Simulation summary

At the HSE06 level, CdNa<sub>2</sub>Br<sub>4</sub> (Cmmm, no. 65) (ε_[001] = -0.75%, uniaxial) shows an effective mass of electrons of 0.37 m_e. At the HSE06 level, an Al–Ca defect pair (AlGa–CaGa) in GaN shows an E<sub>bind</sub> (Al<sub>Ga</sub><sup>0</sup> + Ca<sub>Ga</sub><sup>+</sup> -> (Al<sub>Ga</sub>–Ca<sub>Ga</sub>)<sup>+</sup>, energy released on pairing) of 0.07 eV, an E<sub>bind</sub> (Al<sub>Ga</sub><sup>0</sup> + Ca<sub>Ga</sub><sup>0</sup> -> (Al<sub>Ga</sub>–Ca<sub>Ga</sub>)<sup>0</sup>, energy released on pairing) of 0.05 eV and an E<sub>bind</sub> (Al<sub>Ga</sub><sup>0</sup> + Ca<sub>Ga</sub><sup>-</sup> -> (Al<sub>Ga</sub>–Ca<sub>Ga</sub>)<sup>-</sup>, energy released on pairing) of 0.05 eV. At the HSE06 level, Au<sub>3</sub>AgLi<sub>4</sub>O<sub>4</sub> (C2/m, no. 12) shows an effective mass of electrons of 0.53 m_e. At the SCAN+rVV10 level, CaMn2Sn2 (I4/mmm) (on the lattice of BaMn2Sn2) shows a density of states N(E) averaged over approximately E<sub>F</sub> ± 0.2 eV of 0.255 states/eV per atom and a maximum local spin moment of 4.087 Bohr magnetons. According to HSE06+BSE, AgSrAsO<sub>4</sub> (Cmcm, no. 63) has a binding energy E<sub>b</sub> of the lowest-energy direct exciton of 0.771 eV and a refractive index n at 589 nm with electron-hole interaction of 1.916. According to PET-OMat-S (machine-learned potential), Ni<sub>3</sub>PdSi<sub>2</sub> (P-6m2, no. 187) has a minimum optical phonon frequency ω<sub>min</sub> at the Γ point (imaginary modes negative) of -49.38 1/cm. According to r2SCAN+rVV10, tetragonal SnO<sub>2</sub>(100)/tetragonal NaMgAs(001) has an interfacial work of separation of 0.613 J m-2, a shortest distance across the interface of 2.28 Å and an interface dipole Δ of 2.64 eV. According to HSE06, NiCdNa<sub>2</sub>F<sub>6</sub> (P2<sub>1</sub>/c, no. 14) has a largest magnitude of the magnetisation integrated over one Ni-centred atomic sphere of 1.76 Bohr magnetons. According to AM05, SnNa<sub>2</sub>H<sub>6</sub> (Fm-3m, no. 225) (remark: doubtful: it includes the strain energy of another functional's geometry) has an E<sub>f</sub> of 0.1 eV/atom. According to HSE12s+SOC, 1T-PtSe2 (P-3m1) (+0.5% uniaxial strain along [11-20]) has a calculated E<sub>g</sub> of 0.0 eV. Experiment gives PtSe2 (1T, P-3m1) a band gap of 0.62 eV (film, bilayer, scanning tunneling spectroscopy). According to PBEsol, Zn<sub>3</sub>CdSe<sub>3</sub>Te (R3m, no. 160) has a mean atomic volume of 25 Å^3/atom. According to r2SCAN, Ag2SnSiS4 (Pmn21) (remark: signs depend on the cell's orientation) has an electronic EO coefficient r<sub>51</sub>^el of 0.79 pm/V, an electronic EO coefficient r<sub>13</sub>^el of 0.63 pm/V, an electronic EO coefficient r<sub>42</sub>^el of 0.57 pm/V, an electronic EO coefficient r<sub>23</sub>^el of 0.63 pm/V and an electronic EO coefficient r<sub>33</sub>^el of -1.83 pm/V. According to r2SCAN+rVV10 shifted to the HSE06 gap, Ca3SbP (Pnma) has a long-wavelength index of refraction of 2.79, a high-frequency dielectric constant of 7.81, an optical constant n at 589 nm of 3.51, a Δn (long-wavelength limit) of 0.060, a birefringence Δn at 589 nm of 0.165 and a direct-transition absorption onset at α = 1 × 10⁴ cm⁻¹ of 2.00 eV. At the SevenNet-0 (machine-learned potential) level, WPbF<sub>6</sub> (R-3, no. 148) shows an incompressibility of 10 GPa. According to r2SCAN, post-perovskite SnCaO<sub>3</sub> has a zz component of the Ca electric-field-gradient tensor in its principal axis system of -1.03 ×10²¹ V/m², a quadrupole asymmetry parameter for calcium of 0.90, a magnitude of e²qQ/h at the Ca site of 1.01 MHz, a max. NQR freq. (Ca) of 0.199 MHz, a zz component of the Sn electric-field-gradient tensor in its principal axis system of 5.72 ×10²¹ V/m² and a quadrupole asymmetry parameter for tin of 0.34. According to r2SCAN shifted to the HSE06 gap, GaBeF<sub>5</sub> (C2/c, no. 15) has a direct-transition absorption onset at α = 1 × 10⁴ cm⁻¹ of 9.44 eV, a calculated offset of the absorption onset above the band gap of 0.50 eV, a direct-transition absorption onset at α = 10 × 10⁴ cm⁻¹ of 9.73 eV, an absorption coefficient at 589 nm from direct transitions of 0.00 per μm and an ideal PCE at 0.5 μm absorber thickness (direct transitions only) of 0.0 %. At the r2SCAN+rVV10 level, C<sub>10</sub>H<sub>12</sub>O<sub>3</sub> (P2<sub>1</sub>, no. 4) shows an incompressibility of 16 GPa. At the r2SCAN level, Zn<sub>3</sub>GeO<sub>5</sub> (Pca2<sub>1</sub>, no. 29) shows a magnetic moment of 0.0 Bohr magnetons per atom. At the r2SCAN+rVV10 level, bilayer Nb2GeTe4 (remark: this method failed a lab check: work of separation) shows a work of adhesion of 0.315 J m-2. According to PET-OMAD-S (machine-learned potential), Au<sub>4</sub>Ca<sub>3</sub>Ge<sub>2</sub> (C2/m, no. 12) has a minimum optical phonon frequency ω<sub>min</sub> at the Γ point (imaginary modes negative) of 39.20 1/cm. According to MACE-MPA-0 (machine-learned potential), ZnCu<sub>2</sub>V (P4/mmm, no. 123) has an E<sub>f</sub> of 0.0 eV/atom. According to r2SCAN, Sc<sub>2</sub>O<sub>3</sub> (R-3c, no. 167) (at T = 300 K) has a phonon thermal conductivity in the a direction inside one 100 nm grain of 9.5 W/(m K), a lattice thermal conductivity along the b axis within a single 100 nm grain of 9.5 W/(m K) and a κ<sub>L</sub> along c in a single 100 nm grain of 8.9 W/(m K). At the r2SCAN level, NaBeSb (P63/mmc) shows a κ<sub>L</sub> along a at room temperature (BTE, r2SCAN) of 9.35 W/(m K), a κ<sub>L</sub> along b at room temperature (r2SCAN, phonon BTE) of 9.35 W/(m K), a κ<sub>ph</sub> ∥ c (300 K, BTE, r2SCAN) of 1.43 W/(m K), a cutoff MFP giving half of the total lattice thermal conductivity at room temperature by the BTE with the r2SCAN meta-GGA of 33.8 nm, a lattice contribution to the thermal conductivity at room temperature (directional average, single isotope per element, r2SCAN + BTE) of 6.76 W/(m K) and a relative weight of four-phonon processes in the scattering of heat-conducting phonons at room temperature (r2SCAN Boltzmann transport) of 26.5 %. At the HSE06 level, δ1-MoN (strained +2.25% in shear between [1-100] and [11-20]) (remark: without LO-TO splitting) shows an ω<sub>max</sub>(Γ) of 526 1/cm.